Calculated properties

crystal, symmetry, functional, result
monoclinic WMoNbSSe5, "Cm, #8", r2SCAN+D3(BJ), unit cell volume 368.2 Å³; number of formula units Z 2; volume per atom 20.46 Å³
hexagonal Ba2H3NO6, "P-62m, #189", WC, unit cell volume 153.0 Å³; number of formula units Z 1
tetragonal ZnHg2PbTe4, "I-4, #82", r2SCAN, unit cell volume 582.2 Å³; number of formula units Z 2
tetragonal Al5CoMn, "P4/mmm, #123", r2SCAN, unit cell volume 103.1 Å³; number of formula units Z 1
monoclinic C19H12CoN4O4, "Cc, #9", r2SCAN+rVV10, unit cell volume 1587 Å³; number of formula units Z 4; volume per atom 9.920 Å³
tetragonal SnZrSrBaO6, "I4/mmm, #139", PBEsol, unit cell volume 561.0 Å³; number of formula units Z 4
orthorhombic YCaSe2, "Imma, #74", PBEsol, unit cell volume (Z = 8) 762.8 Å³; volume per atom 23.84 Å³
tetragonal Ga3CdCa, "I-4m2, #119", BEEF-vdW, unit cell volume (10 atoms) 223.8 Å³